PET-MAD-S 1.6 (machine-learned potential) run on tetragonal WNb2Si2 in P4/mbm, no. 127 finished: min. optical phonon freq. at Γ (imag. as negative) = 104.8 cm⁻¹
r2SCAN run on tetragonal MgZr2Rh in P4mm, no. 99, at a pressure of 1.5 GPa finished: min. optical phonon freq. at Γ (imag. as negative) = 128.8 cm⁻¹